DFT results

r2SCAN meta-GGA gives ScZnKTe<sub>3</sub> (space group Cmcm) a total spin moment per formula unit of 0.00 μB.
PBE+U predicts that Cr<sub>4</sub>PbO<sub>9</sub> (space group P2/c) (remark: another spin order may be lower) has a total spin moment per formula unit of 10.00 μB.